Simulation summary

Compound; Space group; Functional; Result
Bi1 Co1 Ga2 La1; P4/mmm; LDA; unit-cell volume (5 atoms) 106.6 Å³
K1 Nb2 O6 Sc1; P4/mmm; PBEsol; "volume of the conventional unit cell 127.5 Å³; number of formula units Z 1"
Co2 Mn1 Sc1 Si2; P21/m; r2SCAN; unit cell volume (Z = 2) 158.9 Å³
La4Al3Ga; C2/m; r2SCAN; "unit cell volume 420.1 Å³; number of atoms in the cell 16"
AlSb; F-43m; PBE; conventional cell volume (8 atoms) 241.2 Å³
ThNi2Si2; I4/mmm; r2SCAN; volume of the conventional unit cell (10 atoms) 157.7 Å³
As1 In3 P2; C222; PBEsol+D3; "unit cell volume 631.1 Å³; number of formula units Z 4"
Co1 Ni3 Pd1 Pt1; R3m; r2SCAN; "conventional cell volume (hexagonal axes) 220.4 Å³; number of atoms in the cell 18"
Mg1 Pt1 Ti1 Zn1; F-43m; r2SCAN; unit cell volume (Z = 4) 248.1 Å³
Hf2 Os4 Sc1 Zr1; I4/mmm; r2SCAN; conventional cell volume (Z = 2) 272.0 Å³
Fe3 Ge1 K1 O7; P3; r2SCAN; "volume of the conventional unit cell 155.8 Å³; number of formula units Z 1"
rock salt rubidium fluoride; -; RPBE; "volume of the unit cell 207.9 Å³; number of formula units Z 4"
diiron silicide; P-62m; TM; volume of the conventional unit cell (9 atoms) 101.2 Å³
cubic calcium titanium trioxide; Pm-3m; MACE-MPA-0+D3(BJ) (machine-learned potential); "unit cell volume (5 atoms) 57.67 Å³; volume per atom 11.53 Å³"
cubic barium zirconium oxide; Pm-3m; r2SCAN; "volume of the unit cell 74.36 Å³; number of formula units Z 1; volume per atom 14.87 Å³"
C8H14CuO12; P21; r2SCAN+rVV10; unit-cell volume (Z = 2) 598.5 Å³
Pb3ZnSeTe3; Pm; r2SCAN+SOC; volume of the conventional unit cell (Z = 1) 283.9 Å³
Cs1 Ir3 Rb2 S6; Cm; HSE06; "cell volume V 516.3 Å³; number of atoms in the cell 24; volume per atom 21.51 Å³"
Li2 Si1 Sr1 Te4; I-42m; PBEsol; "conventional cell volume (16 atoms) 462.3 Å³; volume per atom 28.89 Å³"
CuFe2V3O12; P-1; r2SCAN+U; "unit cell volume 465.8 Å³; number of atoms in the cell 36"
Ga2 Se2 Te2 Zn1; P1; PET-MAD-S 1.6+D3(BJ) (machine-learned potential); cell volume (Z = 1) 187.7 Å³
La3 Sc1 Se6; R-3c; r2SCAN+rVV10; volume of the conventional unit cell (hexagonal axes, 60 atoms) 1571 Å³
H1 O1 Sc1 Se1; Cmc21; HSE06+D3; "conventional cell volume 273.8 Å³; number of formula units Z 4"
Ga4 Pd1 Pt1; P4/mmm; r2SCAN; volume of the unit cell (Z = 1) 104.0 Å³